Computed values

Compound; Space group; System; Method; Result; expt.
Na3In(PO4)2; P21/c, #14; -; r²SCAN; net magnetic moment μ 0.00 Bohr magnetons per atom; -
ScAl3O6; R3; -; r²SCAN; net magnetic moment μ 0.00 Bohr magnetons per atom; -
Sn2ClF7; P4mm; -; r²SCAN+rVV10, harmonic; "lowest Γ-point optical phonon frequency (r2SCAN, negative if imaginary) 50 1/cm; r2SCAN maximum zone-center phonon frequency without the nonanalytic correction 715 1/cm; lowest cell-doubling phonon frequency (r2SCAN, negative if imaginary) 21 1/cm; max. imag. phonon freq. (r2SCAN, listed as negative, 0 if none) 0 1/cm; maximum phonon frequency (r2SCAN) 734 1/cm; mean vibrational frequency from the r²SCAN functional 268 1/cm"; -
wurtzite zinc(II) sulfide; P63mc, #186; -; GGA-PBEsol; relative energy vs. the sphalerite-type polymorph 2.80 meV atom⁻¹; -
2H-zinc(II) selenide; -; -; GW (G0W0@PBE); calculated VBM–CBM gap 2.42 eV; band gap = 2.83 eV (wurtzite, 300 K)
Sn2Ge2S7Se; P3m1, #156; -; rev-vdW-DF2; ΔHf -0.36 eV atom⁻¹; -
GeSi3; Fmm2, #42; -; RPBE; atomic volume 22.9 Å3/atom; -
half-Heusler ZrCoBi; -; -; GGA-PBEsol; calculated direct band gap 1.725 eV; -
MoGe; P-6m2, #187; -; GGA-PBEsol; "ρ 9.016 g/cm³; average distance from each atom to its closest neighbor 2.556 Å; lattice parameter a 3.168 Å; c-axis lattice parameter 3.572 Å; mean distance between the germanium site and the 6 closest atoms 2.556 Å"; -
NaAuS; P42/ncm, #138; -; GGA-PBE; "ρ 5.82 g/cm³; formation energy ΔEcp relative to the most competing phases 25 meV atom⁻¹; cohesive energy Ec 3.06 eV atom⁻¹"; -
NbMo2; I4/mmm; -; GGA-PBEsol; calculated VBM–CBM gap 0.00 eV; -
LiTh6Pt3; P63mc, #186; spin-paired calculation; r²SCAN; "ρ 11.82 g/cm³; cohesive energy Ec 6.05 eV atom⁻¹; density of states at the Fermi level 1.12 per eV per atom"; -
sodium aurate (NaAuO2); C2/m, #12; -; HSE; calculated lowest direct bandgap 3.39 eV; -
BaZnIn3; I4mm, #107; -; r²SCAN; net magnetic moment μ 0.00 Bohr magnetons per atom; -
Y2In4O9; P-3c1, #165; -; r²SCAN; atomic volume 13.3 Å3/atom; -
CaIn2Bi2; P63/mmc; species: N2; GGA-PBE; "energy liberated on incorporation of N2 0.43 eV per molecule; first-step N2 uptake by mass 0.7 %"; -
CuMnSeI; Pmm2, #25; -; r²SCAN+rVV10; "max. atomic moment 4.10 μ_B; magnetization 0.00 T; energy gain of the FM state over the most stable alternative spin configuration -113 meV per magnetic atom"; -
In2SeS; Cm, #8; ultrathin sheet, 1-layer slab; PET-MAD-S 1.6+D3(BJ) (machine-learned potential); cleavage energy 0.43 J m⁻²; -
HoRu2P2; I4/mmm, #139; -; PBEsol, Reuss's bound at 300 K; PBEsol Reuss bulk modulus KR at room temperature 179 GPa; -
ScInN2; P3m1, #156; -; DFT-LDA; ΔHf -1.27 eV atom⁻¹; -
LiNdOS; P4/nmm, #129; -; GGA-PBE; "ρ 4.81 g/cm³; formation energy ΔEcp relative to the most competing phases 34 meV atom⁻¹"; -
Mg2ScSbO6; R3, #146; -; r²SCAN; "dn_avg/dP -0.97 10⁻³ per GPa; maximum stress-optic coefficient 3.65 per TPa; maximum M2 (longitudinal acoustic mode) 0.61 10⁻¹⁵ s³/kg; largest Brillouin scattering figure of merit n⁷p²/ρv 5.4 10⁻⁹ m² s/kg"; -
LiOsP; P4/nmm, #129; -; r²SCAN+rVV10; "ρ 8.27 g/cm³; formation energy ΔEcp relative to the most competing phases 43 meV atom⁻¹; cohesive energy Ec 5.10 eV atom⁻¹; density of states at the Fermi level 0.25 per eV per atom"; -
W2P; P4/nmm; no spin; GGA-PBE; "ρ 14.84 g/cm³; cohesive energy Ec 6.90 eV atom⁻¹; density of states at the Fermi level 0.45 per eV per atom"; -
YRe2SiC; Cmcm; +1.5% uniaxial strain along [100]; r²SCAN; calculated VBM–CBM gap 0.00 eV; -
Tl3AsS4; R3m; -; r²SCAN; net magnetic moment μ 0.00 Bohr magnetons per atom; -
HgFe2NbO6; Immm, #71; -; r²SCAN+U; net magnetic moment μ 0.00 Bohr magnetons per atom; -
PbB2O3F2; P31m, #157; -; r²SCAN; "piezoelectric d coefficient for hydrostatic loading 23.0 pC/N; algebraically smallest principal piezoelectric strain constant under a polar-axis field 3.7 pC/N; maximum shear-mode piezoelectric charge coefficient 18.6 pC/N; maximum thickness-shear mode (TSM) coupling k² 10.3 %"; -
L12 FeNi3; Pm-3m, #221; -; GGA-PBE; ΔHf -0.09 eV atom⁻¹; -
L12 Ni3Ge; -; pressurized to 4 GPa; SevenNet-0 (machine-learned potential); lowest zone-centre optic mode frequency (negative when imaginary) 139.3 1/cm; -
NaMg4AlP4; C2/m, #12; spin-paired calculation; r²SCAN; "ρ 2.23 g/cm³; cohesive energy Ec 3.27 eV atom⁻¹"; -
Berthollet's salt phase II; -; -; r²SCAN; "ρ 2.51 g/cm³; formation energy ΔEcp relative to the most competing phases 111 meV atom⁻¹; cohesive energy Ec 2.93 eV atom⁻¹"; KClO3 (P21/m): density = 2.343 g/cm³ (293 to 298 K)